Formula & Space group & Functional & Electron density-of-states effective mass [m₀] & 300 K effective density of conduction-band states N$_C$ [per cm³] & Energy of the next same-spin conduction band above the lowest conduction band [eV] & Hole mass [m₀] & m$_{dh}$* [m₀] & Valence-band effective DOS at 300 K [per cm³] \\
\hline
Rb2UI5Cl & I4mm & r2SCAN+U & 19 & 2e+21 & 0.36 & 2.9 & 3.8 & 1.9e+20 \\